CuTiPSe5 (P-1), Cu-site Mg, Wyckoff site 2i, x = 0.04, y = 0.35, z = 0.37 by r2SCAN+rVV10 with HSE06 band edges → zero-phonon transition energy for electron capture by the q = +1 defect 0.49 eV, Franck–Condon shift for electron capture at charge +1 0.16 eV, ⟨ħω⟩ (e⁻ capture, initial q = +1) 21 meV, lower-bound estimate of the Huang–Rhys parameter S for electron trapping in charge state +1 7.5, classical barrier height Eb for radiationless electron capture at defect charge +1 0.17 eV, luminescence band maximum for radiative capture of an electron by the defect with charge +1 0.33 eV
SrMoN3 (P1), Mo vacancy, site 1a at 0.48 0.51 0.98 by r2SCAN with HSE06 band edges (remark: further charges may be stable) → zero-phonon transition energy for electron capture by the q = +3 defect 0.86 eV, Franck–Condon shift for electron capture at charge +3 0.39 eV, ⟨ħω⟩ (e⁻ capture, initial q = +3) 58 meV, classical barrier height Eb for radiationless electron capture at defect charge +3 0.15 eV, luminescence band maximum for radiative capture of an electron by the defect with charge +3 0.48 eV, spectral width of the emission at T = 300 K (e⁻ capture, initial q = +3) 0.39 eV
K4Er3ScO8 (R-3m), Sc vacancy by r2SCAN with HSE06 band edges → zero-phonon transition energy for electron capture by the q = -2 defect 3.40 eV, Franck–Condon shift for electron capture at charge -2 1.11 eV, ⟨ħω⟩ (e⁻ capture, initial q = -2) 40 meV, lower-bound estimate of the Huang–Rhys parameter S for electron trapping in charge state -2 27.4, classical barrier height Eb for radiationless electron capture at defect charge -2 1.18 eV, luminescence band maximum for radiative capture of an electron by the defect with charge -2 2.29 eV
B4 ZnO, Zn-site Ag by DFT-HSE06 → zero-phonon transition energy for electron capture by the q = 0 defect 1.39 eV, Franck–Condon shift for electron capture at charge 0 0.77 eV, ⟨ħω⟩ (e⁻ capture, initial q = 0) 61 meV, lower-bound estimate of the Huang–Rhys parameter S for electron trapping in charge state 0 12.6, classical barrier height Eb for radiationless electron capture at defect charge 0 0.13 eV, luminescence band maximum for radiative capture of an electron by the defect with charge 0 0.63 eV
rocksalt PbTe, Te vacancy by r2SCAN+rVV10 with HSE06 band edges (remark: further charges may be stable) → ZPL position for hole capture by a center of charge 0 0.62 eV, Franck–Condon relaxation energy on hole trapping by the 0 charge state 0.24 eV, mean energy of the phonons coupled to hole capture by a centre of charge 0 7 meV, lower bound on the Huang–Rhys factor S for hole capture in charge state 0 36.6, classical barrier ΔEb for non-radiative hole capture in the 0 charge state 0.15 eV, Eem (radiative h⁺ capture, initial charge 0) 0.38 eV
orthorhombic MgSiN2, Mg-site Fe by r2SCAN with HSE06 band edges → zero-phonon transition energy for electron capture by the q = +1 defect 3.46 eV, Franck–Condon shift for electron capture at charge +1 0.64 eV, ⟨ħω⟩ (e⁻ capture, initial q = +1) 85 meV, lower-bound estimate of the Huang–Rhys parameter S for electron trapping in charge state +1 7.6, classical barrier height Eb for radiationless electron capture at defect charge +1 3.07 eV, luminescence band maximum for radiative capture of an electron by the defect with charge +1 2.81 eV
AlICl6 (P2_1), Al-site Be by r2SCAN+rVV10 with HSE06 band edges (remark: further charges may be stable) → zero-phonon transition energy for electron capture by the q = 0 defect 1.67 eV, Franck–Condon shift for electron capture at charge 0 1.10 eV, ⟨ħω⟩ (e⁻ capture, initial q = 0) 35 meV, lower-bound estimate of the Huang–Rhys parameter S for electron trapping in charge state 0 31.1, classical barrier height Eb for radiationless electron capture at defect charge 0 0.08 eV
GeSi2As3 (C2/m), Ge vacancy by r2SCAN+rVV10 with HSE06 band edges (remark: further charges may be stable) → ZPL position for hole capture by a center of charge -1 0.81 eV, Franck–Condon relaxation energy on hole trapping by the -1 charge state 0.23 eV, mean energy of the phonons coupled to hole capture by a centre of charge -1 22 meV, lower bound on the Huang–Rhys factor S for hole capture in charge state -1 10.5, classical barrier ΔEb for non-radiative hole capture in the -1 charge state 0.36 eV, Eem (radiative h⁺ capture, initial charge -1) 0.58 eV
orthorhombic perovskite BaTiO3, O vacancy, Wyck. 4e, frac. coords [0.5, 0.24, 0.27] by r2SCAN with HSE06 band edges (remark: further charges may be stable; By its imaginary polar vibration the perfect crystal would distort at 0 K, and these numbers are for the undistorted form) → ZPL position for hole capture by a center of charge +1 3.54 eV
CsK2Ho(PO4)2 (P-3m1), Cs vacancy by r2SCAN with HSE06 band edges (remark: further charges may be stable) → zero-phonon transition energy for electron capture by the q = 0 defect 5.23 eV, Franck–Condon shift for electron capture at charge 0 1.41 eV, ⟨ħω⟩ (e⁻ capture, initial q = 0) 82 meV, lower-bound estimate of the Huang–Rhys parameter S for electron trapping in charge state 0 17.2, classical barrier height Eb for radiationless electron capture at defect charge 0 2.59 eV, luminescence band maximum for radiative capture of an electron by the defect with charge 0 3.82 eV
Ba3ZnPtO6 (R-3c), O vacancy by r2SCAN with HSE06 band edges (remark: further charges may be stable) → zero-phonon transition energy for electron capture by the q = +1 defect 2.96 eV, Franck–Condon shift for electron capture at charge +1 0.88 eV, ⟨ħω⟩ (e⁻ capture, initial q = +1) 43 meV, lower-bound estimate of the Huang–Rhys parameter S for electron trapping in charge state +1 20.5, classical barrier height Eb for radiationless electron capture at defect charge +1 1.23 eV, luminescence band maximum for radiative capture of an electron by the defect with charge +1 2.08 eV
Ag2InAlSe4 (I-4), In-site Cr by r2SCAN+rVV10 with HSE06 band edges → zero-phonon transition energy for electron capture by the q = +1 defect 1.11 eV, Franck–Condon shift for electron capture at charge +1 0.24 eV, ⟨ħω⟩ (e⁻ capture, initial q = +1) 25 meV, lower-bound estimate of the Huang–Rhys parameter S for electron trapping in charge state +1 9.8, classical barrier height Eb for radiationless electron capture at defect charge +1 0.80 eV, luminescence band maximum for radiative capture of an electron by the defect with charge +1 0.87 eV